Calculated properties

DFT-r2SCAN predicts that the Zn–Ni complex (Zn_Si–Ni_i) in diamond cubic elemental silicon (Fd-3m, no. 227) (remark: at or just beyond a band edge in HSE06) has an ε(+1/0) − E_v of -0.06 eV and an ε(−1/−2) − E_v of 0.86 eV.
DD-RSH-CAM gives Mg on the Al site in kappa-aluminium oxide (Wyckoff position 4a (0.18, 0.66, 0.01)) (remark: further charges may be stable) an ε(0/−1) − E_v of 2.70 eV and an E_c − ε(0/−1) of 6.37 eV. In the lab, Al2O3 (phase not stated) shows a defect level above the valence band of 0.7 eV (for Mg, acceptor on Al site, hole release energy). In the lab, Al2O3 (sapphire, R-3c) shows a defect level above the valence band of 0.7 eV (single crystal, for Mg, 220 to 300 K, acceptor, thermal energy to free trapped hole, compensated crystals after UV excitation, thermal recombination kinetics).
r²SCAN+rVV10 with HSE06 band edges gives a Se-on-Ge antisite defect in high-temperature germanium(IV) selenide (crystallographic site 4e, x/a = 0.16, y/b = 0.5, z/c = 0.3) (remark: further charges may be stable) an ε(+2/0) − E_v of 0.48 eV, an E_c − ε(+2/0) of 1.96 eV, an ε(0/−2) − E_v of 1.79 eV and an E_c − ε(0/−2) of 0.65 eV.
DD-RSH-CAM gives an Y interstitial in tetragonal yttrium oxide fluoride (P4/nmm, no. 129) an ε(+3/+2) − E_v of 5.05 eV, an E_c − ε(+3/+2) of 3.35 eV, an ε(+2/+1) − E_v of 5.65 eV, an E_c − ε(+2/+1) of 2.76 eV, an ε(+1/0) − E_v of 6.98 eV and an E_c − ε(+1/0) of 1.43 eV.
r²SCAN with HSE06 band edges gives an interstitial H atom in orthorhombic diantimony trioxide (Pccn, no. 56) an ε(+1/−1) − E_v of 2.23 eV and an E_c − ε(+1/−1) of 0.96 eV.
DFT-HSE06 gives the O vacancy in Ge3O4 (P42/mbc, no. 135) (8g (0.33, 0.83, 0.25)) (remark: further charges may be stable) an ε(−1/−2) − E_v of 2.27 eV and an E_c − ε(−1/−2) of 0.90 eV.
DFT-r2SCAN gives the point defect Re_Ga in melt-quenched amorphous InGaZnO₄ (averaged over sites) (remark: the same calculation in HSE06 failed its lab check; a learned potential made the glass) an ε(+3/+2) − E_v of 1.06 eV, an ε(+2/+1) − E_v of 1.73 eV, an ε(+1/0) − E_v of 2.19 eV and an ε(+2/0) − E_v of 1.95 eV.
DFT-HSE06 predicts that an interstitial H atom in In5AgSe8 (P-42m, no. 111) has an ε(+1/0) − E_v of 1.17 eV and an E_c − ε(+1/0) of 0.02 eV.
DFT-HSE06 gives Cr on the Sn site in Sn3In4O12 (P1, no. 1) (Wyckoff position 1a (0.4, 0.69, 0.86)) an ε(+2/+1) − E_v of 0.74 eV, an E_c − ε(+2/+1) of 2.01 eV, an ε(+1/0) − E_v of 1.23 eV, an E_c − ε(+1/0) of 1.52 eV, an ε(0/−1) − E_v of 1.98 eV and an E_c − ε(0/−1) of 0.77 eV.
r²SCAN+rVV10 with HSE06 band edges gives the Se vacancy in ordered Mg0.8Zn0.2Se (R3m, no. 160) (Wyckoff position 3a (0, 0, 0.75)) an ε(+2/0) − E_v of 1.54 eV and an E_c − ε(+2/0) of 1.51 eV.
DFT-HSE06 predicts that Ge on Zn's site in LiNbO3-type ZnGeO3 (R3c) (remark: further charges may be stable) has an ε(+2/+1) − E_v of 3.63 eV, an E_c − ε(+2/+1) of 0.05 eV, an ε(+1/0) − E_v of 3.67 eV and an E_c − ε(+1/0) of 0.01 eV.
DD-RSH-CAM gives an interstitial H atom in ZnMg2O3 (P-3m1, no. 164) an ε(+1/−1) − E_v of 5.62 eV and an E_c − ε(+1/−1) of 1.09 eV.
r²SCAN with HSE06 band edges predicts that Li on the Mg site in CoMgBO4 (Pnma, no. 62) has an ε(0/−1) − E_v of 1.93 eV and an E_c − ε(0/−1) of 2.47 eV.
r²SCAN with HSE06 band edges predicts that an interstitial H atom in AlGaZn3Se6 (R3, no. 146) has an ε(+1/−1) − E_v of 1.59 eV and an E_c − ε(+1/−1) of 0.99 eV.
DD-RSH-CAM gives a Mg-on-Sr antisite defect in MgSrB2O5 (P21/c, no. 14) an ε(+2/+1) − E_v of 1.72 eV, an E_c − ε(+2/+1) of 7.27 eV, an ε(+1/0) − E_v of 2.45 eV, an E_c − ε(+1/0) of 6.54 eV, an ε(0/−2) − E_v of 7.55 eV and an E_c − ε(0/−2) of 1.44 eV.
DFT-HSE06 gives the B–N complex (B_Ga–N_As) in ZB gallium(III) arsenide (remark: B_Ga–N_As(-2) has rearranged away from the named sites) an ε(0/−2) − E_v of 0.80 eV and an E_c − ε(0/−2) of 0.55 eV.
DD-RSH-CAM predicts that an As interstitial in orthorhombic diarsenic pentoxide (remark: further charges may be stable) has an ε(+3/+2) − E_v of 3.62 eV, an E_c − ε(+3/+2) of 2.29 eV, an ε(+2/+1) − E_v of 4.74 eV, an E_c − ε(+2/+1) of 1.17 eV, an ε(+1/0) − E_v of 5.84 eV and an E_c − ε(+1/0) of 0.07 eV.
DD-RSH-CAM gives Nb on the Hf site in strontium hafnium oxide (Pnma, no. 62) an ε(+1/0) − E_v of 4.83 eV, an E_c − ε(+1/0) of 2.38 eV, an ε(0/−1) − E_v of 5.45 eV, an E_c − ε(0/−1) of 1.75 eV, an ε(−1/−2) − E_v of 6.19 eV and an E_c − ε(−1/−2) of 1.02 eV.
DFT-HSE06 predicts that the As vacancy in CsAs2Se3 (Pnma, no. 62) (direct coordinates 0.49 0.25 0.78, Wyckoff symbol 4c) has an ε(+2/+1) − E_v of 0.04 eV and an E_c − ε(+2/+1) of 2.03 eV.
DFT-HSE06 gives Cr on the Mg site in VMgBiO5 (P21/c, no. 14) (remark: further charges may be stable) an ε(+2/+1) − E_v of 0.58 eV, an E_c − ε(+2/+1) of 3.82 eV, an ε(+1/0) − E_v of 3.73 eV and an E_c − ε(+1/0) of 0.67 eV.
DD-RSH-CAM gives Li on Be's site in Zn3BeTe4 (I-42m) an ε(0/−1) − E_v of 0.07 eV and an E_c − ε(0/−1) of 3.08 eV.
r²SCAN with HSE06 band edges predicts that Si on the Ga site in ordered GaSb0.5P0.5 (I-42d, no. 122) (remark: further charges may be stable) has an ε(+1/−1) − E_v of 1.51 eV and an E_c − ε(+1/−1) of 0.09 eV.
DD-RSH-CAM gives N on the O site in Na8CsB21O36 (I-4, no. 82) (8g (0.07, 0.2, 0.53)) an ε(+2/+1) − E_v of 0.60 eV, an E_c − ε(+2/+1) of 9.05 eV, an ε(+1/0) − E_v of 2.16 eV, an E_c − ε(+1/0) of 7.48 eV, an ε(0/−1) − E_v of 5.07 eV and an E_c − ε(0/−1) of 4.58 eV.
DD-RSH-CAM gives an O interstitial in lead tetraborate (Pmn21, no. 31) an ε(+2/+1) − E_v of 0.64 eV, an E_c − ε(+2/+1) of 6.23 eV, an ε(+1/0) − E_v of 1.23 eV, an E_c − ε(+1/0) of 5.65 eV, an ε(0/−2) − E_v of 3.92 eV and an E_c − ε(0/−2) of 2.96 eV.
DFT-HSE06 gives Al on the Zn site in ordered Cd0.875Zn0.125Te (F-43m, no. 216) (remark: further charges may be stable) an ε(+1/0) − E_v of 1.59 eV and an E_c − ε(+1/0) of 0.01 eV.
DFT-HSE06 gives interstitial Li in MoO3 (Pna21) an ε(+1/0) − E_v of 3.06 eV and an E_c − ε(+1/0) of 0.02 eV.
DD-RSH-CAM gives an interstitial H atom in WLu2O6 (P212121, no. 19) an ε(+1/0) − E_v of 4.43 eV, an E_c − ε(+1/0) of 1.72 eV, an ε(0/−1) − E_v of 5.92 eV and an E_c − ε(0/−1) of 0.23 eV.
r²SCAN with HSE06 band edges gives Mg on the Cu site in CdCu2SiSe3S (Cm, no. 8) (remark: further charges may be stable) an ε(+1/0) − E_v of 1.66 eV and an E_c − ε(+1/0) of 0.02 eV.
PBE0 predicts that Y on the Zr site in baddeleyite (zirconium oxide) has an ε(0/−1) − E_v of 0.86 eV.
r²SCAN with HSE06 band edges gives a Mg interstitial in TiMg6O8 (Fm-3m, no. 225) (remark: further charges may be stable) an ε(+2/+1) − E_v of 3.79 eV and an E_c − ε(+2/+1) of 1.68 eV.
r²SCAN with HSE06 band edges predicts that the O vacancy in Be2Na4K2O5 (P42/mnm, no. 136) (Wyckoff position 2a (0, 0, 0)) (remark: further charges may be stable) has an ε(+2/+1) − E_v of 2.07 eV, an E_c − ε(+2/+1) of 2.08 eV, an ε(+1/0) − E_v of 3.14 eV and an E_c − ε(+1/0) of 1.01 eV.
r²SCAN with HSE06 band edges gives Se on the P site in InSiP3 (Pnma, no. 62) (direct coordinates 0.13 0.25 0.1, Wyckoff symbol 4c) an ε(+1/0) − E_v of 0.49 eV and an E_c − ε(+1/0) of 0.01 eV.